Calculated properties

tellurium disulfide (TeS2) in C2, nanosheet, 1L by rev-vdW-DF2 (remark: doubtful: it relaxed to a cell whose proportions differ from the given one's by over 8%) → energy of cleavage 0.34 J/m2
Zr4S5SeTe2 in Pm, sheet, 1 layer by rVV10 → energy of cleavage 0.33 J/m2